crystal & symmetry & case & method & remark & result \\
\hline
sodium stannate trihydrate & R-3 & p-type conduction & HSE06 with spin–orbit coupling & The holes are so heavy that they may hop rather than move in bands, which the calculation assumes & thermopower S with 1e+18 carriers/cm³ at 900 K 876 μV/K; thermopower S with 1e+19 carriers/cm³ at 900 K 678 μV/K; thermopower S with 1e+20 carriers/cm³ at 900 K 480 μV/K; thermopower S with 1e+21 carriers/cm³ at 900 K 282 μV/K \\
Tl4SrZn3F12 & Im-3m & - & DFT (r2SCAN) & - & calculated E_gap with SO coupling 4.34 eV \\